{"compound": "LaNi3Si2", "space_group": "No. 194", "system": "(10-10) surface, 10.2 Å slab", "method": "r²SCAN", "⟨d_NN⟩ [Å]": 2.402, "slab thickness between the outermost nuclei [Å]": 8.929, "shortest nearest-neighbor distance [Å]": 2.166}
{"compound": "Fe2Si", "space_group": "No. 189", "system": "(10-10) surface, 16.7 Å slab", "method": "r²SCAN", "⟨d_NN⟩ [Å]": 2.343, "slab thickness between the outermost nuclei [Å]": 14.95, "shortest nearest-neighbor distance [Å]": 2.261}
{"compound": "TaIrRh", "space_group": "No. 194", "system": "(10-10) surface, 15.2 Å slab", "method": "r²SCAN", "⟨d_NN⟩ [Å]": 2.548, "slab thickness between the outermost nuclei [Å]": 13.74, "shortest nearest-neighbor distance [Å]": 2.375}